Simulation summary

Formula, Symmetry, measured, Method, Formation energy [eV/atom]
orthorhombic barium beryllium oxide (BaBe4O5), Pmn21, -, r2SCAN, -2.90
Ba3SiO5, I4/mcm, -, PBEsol, -2.96
trigonal Ca3Ge3Te2S4, P-3m1, -, r2SCAN, -1.21
tetragonal RuIrNiAl3 intermetallic, P4mm, -, PBEsol, -0.79
cubic OsScSrBaO6, F-43m, -, r2SCAN, -2.78
NaLi2P, Fm-3m, -, r2SCAN, -0.66
orthorhombic scandium oxychloride (ScOCl), Cmcm, ScOCl (Pmmn): formation enthalpy = -957.3 kJ/mol (298 K), r2SCAN+rVV10, -3.32
Ga(NH3)I3, R3, Ga(NH3)I3 (phase not stated): formation enthalpy = -379 kJ/mol (298 K), r2SCAN+D4, -0.55
tetragonal ordered Mg0.5Hg0.5Se, P-4m2, -, r2SCAN+rVV10, -0.83
tetragonal cesium strontium chloride (Cs2SrCl4), I4/mmm, -, HSEsol, -2.37
SrSnP, P4/nmm, -, MACE-MPA-0 (machine-learned potential), -0.76
pyrite-type platinum diphosphide, Pa-3, -, r2SCAN+rVV10, -0.80